Calculated properties

r²SCAN predicts that SmAuS2 [R-3m] has a heat of formation of -1.5 eV atom⁻¹.